First-principles data

crystal & space group & functional & result \\
\hline
CaSc4Pd5 & P4/mmm & r2SCAN+D3(BJ)-ATM & cell volume (10 atoms) 184.3 Å³; volume per atom 18.43 Å³ \\
ordered Sn$_{0.4375}$Si$_{0.5625}$ & P3m1, No. 156 & r²SCAN & cell volume (16 atoms) 420.1 Å³; volume per atom 26.26 Å³ \\